DFT results

At the PBEsol level, CdCsSe3Tb (No. 63) shows a unit cell volume of 736.8 Å³ and a number of atoms in the cell of 24.
At the PET-MAD-S 1.6 (machine-learned potential) level, C2N3Ti5 (No. 166) shows a unit cell volume (hexagonal axes) of 294.6 Å³ and a number of formula units Z of 3.
According to MACE-MPA-0 (machine-learned potential), AlO6Ti3 (No. 146) has a unit cell volume (hexagonal axes, Z = 3) of 304.7 Å³.
According to r²SCAN+SOC, Ba2BiCa2SSb (No. 107) has a unit cell volume of 503.6 Å³ and a number of atoms in the cell of 14.
At the r²SCAN+D3(BJ) level, Ag2PdPt (No. 22) shows a unit cell volume (Z = 4) of 252.0 Å³.
At the r2SCAN level, Ga2Ge2La (No. 164) shows a unit cell volume of 114.0 Å³, a number of formula units Z of 1 and a volume per atom of 22.80 Å³.
According to vdW-DF-cx, aluminum chloride (No. 12) has a unit cell volume of 358.7 Å³ and a number of formula units Z of 4.
At the r2SCAN level, Ni2Pt (No. 12) shows a unit cell volume (12 atoms) of 150.0 Å³.
According to SevenNet-l3i5 (machine-learned potential), AlCoCuIr (No. 156) has a unit cell volume of 52.08 Å³, a number of atoms in the cell of 4 and a volume per atom of 13.02 Å³.
At the PET-OMAD-S (machine-learned potential) level, As4Ga4SZn (No. 160) shows a unit cell volume (hexagonal axes) of 662.4 Å³ and a number of atoms in the cell of 30.
According to PBEsol, BiIn2N (No. 129) has a unit cell volume of 171.8 Å³ and a number of atoms in the cell of 8.
According to PET-MAD-S 1.6 (machine-learned potential), CSi2 (P3m1) has a unit cell volume of 152.9 Å³ and a number of atoms in the cell of 12.
According to r²SCAN+rVV10, Ca9H18O17Te (No. 160) has a unit cell volume (hexagonal axes) of 1589 Å³ and a number of atoms in the cell of 135.
At the GFN1-xTB (tight binding) level, C7Si4Sn (No. 1) shows a unit cell volume of 156.4 Å³ and a number of formula units Z of 1.
According to PBEsol, Fe3Ge2Hf3Pb (No. 189) has a unit cell volume of 142.3 Å³ and a number of atoms in the cell of 9.
At the PBEsol level, Hf3O8Zr (No. 25) shows a unit cell volume of 246.2 Å³ and a number of atoms in the cell of 12.